Computed values

When Ba<sub>3</sub>Ag<sub>2</sub>Sn<sub>4</sub> in C2/m is calculated with r2SCAN meta-GGA, the cell volume V is 609.3 Å³, the number of atoms in the cell is 18 and the volume per atom is 33.85 Å³.

When EuZn in Pnma is calculated with DFT (PBEsol), the unit cell volume is 205.8 Å³ and the number of atoms in the cell is 8.